First-principles data

At the r²SCAN+U level, IrMnCa2O6 [C2/m] shows a Js of 0.21 T and a DOS spin polarization at EF of 100 %.
At the r²SCAN with HSE06 band edges level, a Ti_i center in TiGa4O8 [C2/m] (in the growth that favours it most) (remark: further charges may be stable) shows an E_f(q = +3, EF = E_VBM) of -7.66 eV.
At the r2SCAN meta-GGA level, Ca3Ga3SbSi2O14 [P321] shows a conduction-band Fröhlich electron–phonon coupling constant of 3.76, an electron polaron binding energy Ep of 164 meV, an electron polaron effective mass of 1.1 m_e, a dimensionless Fröhlich hole–phonon coupling constant of 18.8 and an average LO phonon energy of 41 meV.
According to r2SCAN meta-GGA, IrSnAgS3 [Cmcm] has a B/G ratio of 2.53, a compressional wave velocity of 4.22 km/s, a transverse elastic wave velocity vt of 2.15 km/s, an average acoustic velocity of 2.41 km/s, a Debye temperature (ΘD) of 259 K and a minimum lattice thermal conductivity of 0.62 W/m·K.